Computed values

Task: estimate the TM result for GaAl2PSb2 in Imm2.
Answer: cell volume (12 atoms) 307.6 Å³

Q: What does r²SCAN give for TiW in Cmmm?
A: The cell volume (4 atoms) is 64.22 Å³.

Task: estimate the r²SCAN result for Mg6ZnO7 in R-3m.
Answer: cell volume (hexagonal axes) 392.9 Å³ and number of atoms in the cell 42

Q: What does r2SCAN+rVV10 give for Rb3PO2S2 in Pnma?
A: The cell volume (32 atoms) is 789.8 Å³.

Q: What does PBEsol give for LaCdZnAl2 in I-4m2?
A: The cell volume is 209.9 Å³ and the number of formula units Z is 2.

Q: What does HSE06 give for ZnGeTeO6 in P-31c?
A: The cell volume (18 atoms) is 179.5 Å³ and the volume per atom is 9.970 Å³.

Q: What does LDA give for Zn2Mg3Te5 in I-4m2?
A: The cell volume is 605.5 Å³ and the number of formula units Z is 2.

Task: estimate the PET-OMat-S (machine-learned potential) result for PbGe in F-43m.
Answer: cell volume (Z = 4) 268.2 Å³